DFT results

crystal, space group, case, method, result
La3Cu4Sn4, "Immm, No. 71", -, r2SCAN meta-GGA, "CIELAB lightness 76; redness (a*) 0.00; colour coordinate b* -1; CIE 1976 a,b chroma 1"
IrTe2, P-3m1, -, r2SCAN meta-GGA, energy below which phonons contribute half of the electrical resistivity at 77 K 8.5 meV
La4PAsSb2, "P2/m, No. 10", -1% uniaxial strain along [001], PET-OMat-S (machine-learned potential), ΔE vs. the undeformed cell 0.636 meV/atom; uniaxial tensile stress (negative in compression) -0.654 GPa
CsFeMo2O8, "P-3, No. 147", -, r2SCAN+U, "Pugh's ratio B/G 0.91; longitudinal sound velocity vL 3.11 km s⁻¹; speed of sound (transverse waves) 2.08 km s⁻¹; Debye sound velocity vD 2.27 km s⁻¹; θD 256 K; κL,min 0.58 W/mK"